Q: What does PET-OMAD-S (machine-learned potential) give for Ag3SBr [R32]?
A: The volume of the unit cell (hexagonal axes, 15 atoms) is 327.3 Å³ and the volume per atom is 21.82 Å³.

Task: estimate the DFT (r2SCAN) result for Sr₄Au₄Bi₃Sb [P-43m, cubic].
Answer: conventional cell volume 358.6 Å³, number of atoms in the cell 12 and volume per atom 29.88 Å³

Q: What does r²SCAN+D3(BJ) give for fcc Xe [Fm-3m]?
A: The cell volume is 244.9 Å³ and the number of atoms in the cell is 4.

Q: What does MACE-MPA-0+D3(BJ) (machine-learned potential) give for NbSBr₂ [C2, monoclinic]?
A: The cell volume V (Z = 4) is 411.8 Å³.